Computed values

1. P63/mmc Be(0001) on I-42m Cu2HgSiTe4(001): r²SCAN+rVV10 shortest interatomic distance across the interface 2.16 Å, interface dipole Δ 0.817 eV
2. ThRh<sub>3</sub>(100) [Pm-3m]/CaAgP(10-10) [P-62m] interface: r²SCAN+rVV10 shortest interatomic distance across the interface 2.25 Å, interface dipole Δ 1.17 eV
3. Fm-3m Al(111) on P-3m1 HfS2(0001): r²SCAN+rVV10 shortest interatomic distance across the interface 2.55 Å, interface dipole Δ -1.14 eV
4. AuSn(0001) [P6<sub>3</sub>/mmc]/Cu<sub>2</sub>GeTe<sub>3</sub>(101) [Imm2] interface: r²SCAN+rVV10 shortest interatomic distance across the interface 2.54 Å
5. I4/mcm Pt3Ge(112) on F-43m SiC(110): r²SCAN+rVV10 shortest interatomic distance across the interface 1.95 Å, interface dipole Δ -0.322 eV
6. B<sub>4</sub>C(010) [Cm]/Nd<sub>2</sub>O<sub>2</sub>S(01-11) [P-3m1] interface: r²SCAN+rVV10 shortest interatomic distance across the interface 1.36 Å
7. Fm-3m Ir(110) on C2/m As2Te3(100): r²SCAN+rVV10 shortest interatomic distance across the interface 2.43 Å, interface dipole Δ 0.605 eV
8. Pm-3m Ti3AlC(111) on R-3m Bi2GeTe4(0001): r²SCAN+rVV10 shortest interatomic distance across the interface 2.70 Å
9. Ti<sub>3</sub>AlC<sub>2</sub>(0001) [P6<sub>3</sub>/mmc]/TiO<sub>2</sub>(112) [I4<sub>1</sub>/amd] interface: r²SCAN+rVV10 shortest interatomic distance across the interface 2.04 Å, interface dipole Δ -0.76 eV
10. P-6m2 WN(0001) on Pnma NaMgF3(001): r²SCAN+rVV10 shortest interatomic distance across the interface 2.12 Å, interface dipole Δ 1.81 eV
11. Au(111) [Fm-3m]/WS<sub>2</sub>(0001) [P6<sub>3</sub>/mmc] interface: r²SCAN+rVV10 shortest interatomic distance across the interface 2.98 Å, interface dipole Δ 0.630 eV
12. RuAl(111) [Pm-3m]/Na<sub>3</sub>As(0001) [P6<sub>3</sub>/mmc] interface: r²SCAN+rVV10 shortest interatomic distance across the interface 2.37 Å, interface dipole Δ 3.00 eV
13. Ni<sub>2</sub>In<sub>3</sub>(0001) [P-3m1]/InAs(111)A [F-43m] interface: r²SCAN+rVV10 shortest interatomic distance across the interface 2.23 Å, interface dipole Δ -0.566 eV
14. NiSi<sub>2</sub>(110) [Fm-3m]/CuGaS<sub>2</sub>(110) [I-42d] interface: r²SCAN+rVV10 shortest interatomic distance across the interface 2.34 Å, interface dipole Δ -0.22 eV
15. MnAl(001) [P4/mmm]/ZnSnAs<sub>2</sub>(100) [I-42d] interface: r²SCAN+rVV10 shortest interatomic distance across the interface 2.43 Å, interface dipole Δ -0.28 eV
16. ZrRh<sub>3</sub>(111) [Pm-3m]/Si<sub>2</sub>N<sub>2</sub>O(100) [Cmc2<sub>1</sub>] interface: r²SCAN+rVV10 shortest interatomic distance across the interface 2.10 Å
17. Fm-3m Ag(100) on Cmcm BaZnOS(010): r²SCAN+rVV10 shortest interatomic distance across the interface 2.69 Å, interface dipole Δ 0.68 eV
18. Cr<sub>2</sub>AlC(0001) [P6<sub>3</sub>/mmc]/InSe(0001) [P6<sub>3</sub>/mmc] interface: r²SCAN+rVV10 shortest interatomic distance across the interface 2.31 Å, interface dipole Δ -0.45 eV
19. P63/mmc YCuO2(10-10) on I-42d SiO2(110): r²SCAN+rVV10 shortest interatomic distance across the interface 1.63 Å
20. TaB(111) [Cmcm]/ZnAl<sub>2</sub>Se<sub>4</sub>(100) [I-4] interface: r²SCAN+rVV10 shortest interatomic distance across the interface 2.02 Å, interface dipole Δ -1.56 eV
21. RuAl(110) [Pm-3m]/VS<sub>4</sub>(11-1) [C2/c] interface: r²SCAN+rVV10 shortest interatomic distance across the interface 2.17 Å, interface dipole Δ 0.06 eV
22. Pt(111) [Fm-3m]/Ga<sub>2</sub>O<sub>3</sub>(01-12) [R-3c] interface, lattice match 2: r²SCAN+rVV10 shortest interatomic distance across the interface 2.12 Å, interface dipole Δ 0.676 eV
23. Pt<sub>2</sub>Ge<sub>3</sub>(100) [Pnma]/DyNiSb(110) [F-43m] interface: r²SCAN+rVV10 shortest interatomic distance across the interface 2.38 Å, interface dipole Δ 1.02 eV
24. Ag(100) [Fm-3m]/GaN(100) [F-43m] interface: r²SCAN+rVV10 shortest interatomic distance across the interface 2.17 Å, interface dipole Δ -2.83 eV
25. La(0001) [P6<sub>3</sub>/mmc]/BAs(111)B [F-43m] interface, lattice match 2: r²SCAN+rVV10 shortest interatomic distance across the interface 3.08 Å
26. ScRh<sub>3</sub>(111) [Pm-3m]/Al<sub>2</sub>O<sub>3</sub>(0001) [R-3c] interface: r²SCAN+rVV10 shortest interatomic distance across the interface 2.29 Å, interface dipole Δ 0.55 eV
27. La(111) [Fm-3m]/Li<sub>2</sub>S(110) [Fm-3m] interface: r²SCAN+rVV10 shortest interatomic distance across the interface 3.02 Å, interface dipole Δ 0.96 eV
28. Pm-3m AuZn(100) on R3m Sb2TeSe2(0001): r²SCAN+rVV10 shortest interatomic distance across the interface 2.67 Å
29. Ru(10-10) [P6<sub>3</sub>/mmc]/Ba<sub>2</sub>PbO<sub>4</sub>(001) [I4/mmm] interface: r²SCAN+rVV10 shortest interatomic distance across the interface 1.92 Å, interface dipole Δ 2.63 eV
30. Im-3m Cr(110) on P63/mmc WSe2(0001): r²SCAN+rVV10 shortest interatomic distance across the interface 2.47 Å, interface dipole Δ 0.66 eV
31. IrO<sub>2</sub>(100) [P4<sub>2</sub>/mnm]/Gd<sub>2</sub>O<sub>3</sub>(110) [Ia-3] interface: r²SCAN+rVV10 shortest interatomic distance across the interface 1.98 Å, interface dipole Δ 2.56 eV
32. Ti<sub>5</sub>Al<sub>2</sub>C<sub>3</sub>(0001) [R-3m]/AlN(0001)B [P6<sub>3</sub>mc] interface, lattice match 2: r²SCAN+rVV10 shortest interatomic distance across the interface 2.34 Å, interface dipole Δ 1.26 eV